r²SCAN predicts that CrAgTeF<sub>2</sub> in P4/mmm has a phonon band centre of 193 cm^-1, an equivalent Debye temperature for the first phonon frequency moment of 370 K, a width of the largest phonon bandgap of 84 cm^-1, a zero-point vibrational energy of 35.9 meV atom⁻¹ and a specific heat at constant volume at 298 K of 0.348 J/g·K. r²SCAN gives Pd2Al3Sn in Pn-3m (remark: doubtful) an energy of mixing ΔE<sub>mix</sub> (reference states: PdAl<sub>2</sub> and PdSn<sub>2</sub>, both in space group Fm-3m) of 15.88 meV atom⁻¹.